monoclinic SnAs2O4 (P21/c) by r2SCAN => unit cell volume (28 atoms) 474.3 Å³
tetragonal Mo2BaO6 (P4/m) by r2SCAN => unit cell volume (Z = 5) 595.4 Å³